DFT results

| Formula | Space group | Theory | Remark | Result |
|---|---|---|---|---|
| Y₂NBi | P4/nmm | AM05 | - | cell volume V 182.4 Å³; number of formula units Z 2 |
| C7H17Cl2F3N2O4Pt | P-1 | r2SCAN+rVV10 | - | conventional cell volume (72 atoms) 685.4 Å³; volume per atom 9.520 Å³ |
| FrRbO₂ | C2/c | r2SCAN+rVV10 | - | cell volume V 394.1 Å³; number of formula units Z 4; volume per atom 24.63 Å³ |
| Co₃NiSi₈ | R3̄m | PET-OMAD-S (machine-learned potential) | - | conventional cell volume (hexagonal axes) 452.8 Å³; number of atoms in the cell 36; volume per atom 12.58 Å³ |
| Al2PSb | P-4m2 | PET-OMat-S (machine-learned potential) | - | unit cell volume 100.8 Å³; number of formula units Z 1; volume per atom 25.19 Å³ |
| KMgCuSe₂ | P2/c | MS-B86bl | - | conventional cell volume 281.6 Å³; number of formula units Z 2 |
| SeIBr | P1 | r2SCAN+D3(BJ) | - | unit cell volume (6 atoms) 223.5 Å³; volume per atom 37.25 Å³ |
| Si₇Ge | P4̄3m | PET-MAD-S 1.6 (machine-learned potential) | - | unit cell volume 163.7 Å³; number of formula units Z 1; volume per atom 20.46 Å³ |
| CaCuGe₂O₆ | C2/c | r2SCAN+U | - | conventional cell volume (40 atoms) 526.8 Å³ |
| Fe₃Pt₄Ni₂ | C2/m | EAM (force field) | - | cell volume 223.8 Å³; number of atoms in the cell 18; volume per atom 12.43 Å³ |
| Rh | R-3m | SOGGA | - | unit cell volume (hexagonal axes, 9 atoms) 120.5 Å³; volume per atom 13.39 Å³ |
| TbAgIn₂ | Cmcm | r2SCAN | - | cell volume V (16 atoms) 370.4 Å³ |
| lithium manganese(III) oxide | C2/c | r2SCAN+U | - | unit cell volume (Z = 4) 147.7 Å³ |
| LaGaSe₂ | R3̄m | r2SCAN+rVV10 | - | unit cell volume (hexagonal axes, 12 atoms) 349.0 Å³ |
| Si₃Ge₂C₇ | Cm | PBEsol | - | cell volume V 268.9 Å³; number of formula units Z 2 |
| NbSbBr | P3m1 | LDA | - | volume of the unit cell 68.11 Å³; number of formula units Z 1; volume per atom 22.70 Å³ |
| Cr₃Mo | Fm3̄m | PBEsol | - | cell volume V 195.8 Å³; number of formula units Z 4 |
| chalcopyrite zinc germanium arsenide | - | CHGNet 0.3.0 (machine-learned potential) | - | cell volume (Z = 4) 380.4 Å³; volume per atom 23.77 Å³ |
| MoReO₆ | P4/mmm | r2SCAN | - | unit cell volume (16 atoms) 214.1 Å³ |
| Ba₂SbVO₆ | I4/mmm | PBE+U | - | cell volume V 276.0 Å³; number of atoms in the cell 20 |
| La2YF3At6 | Cm | PET-MAD-S 1.6+D3(BJ) (machine-learned potential) | - | unit cell volume 753.4 Å³; number of formula units Z 2 |
| KCaCO₃F | P6̄m2 | MACE-MPA-0 (machine-learned potential) | - | unit cell volume 104.6 Å³; number of atoms in the cell 7 |
| Hf₅Ge₃B | P6₃/mcm | r2SCAN+rVV10 | - | cell volume V (Z = 2) 307.4 Å³ |
| MgHg3SeTe3 | P3m1 | PBEsol | doubtful | unit cell volume (8 atoms) 263.3 Å³ |
| FePd₃Pt | Cm | HSE06 | - | cell volume V 147.0 Å³; number of formula units Z 2; volume per atom 14.70 Å³ |
| Be₅SiAs₂Se₄ | P4̄m2 | r2SCAN+rVV10 | - | unit cell volume 211.9 Å³; number of formula units Z 1 |
| CsLuO₂ | R3̄m | PBEsol | - | unit cell volume (hexagonal axes, Z = 3) 206.6 Å³ |
| SrMg₂In | Cmcm | r2SCAN | - | volume of the unit cell 951.0 Å³; number of formula units Z 8; volume per atom 29.72 Å³ |
| RbHf4Ta2N9 | Cmmm | r2SCAN | - | unit cell volume (32 atoms) 423.7 Å³ |
| LuCuZn₂O₄ | R3̄m | r2SCAN | - | cell volume V (hexagonal axes) 312.2 Å³; number of formula units Z 3 |
| CuHg₂GaTe₄ | I4̄ | r2SCAN+rVV10 | - | unit cell volume (Z = 2) 488.3 Å³ |
| LuInGa₂N₄ | P3m1 | r2SCAN | - | unit cell volume 109.7 Å³; number of atoms in the cell 8; volume per atom 13.71 Å³ |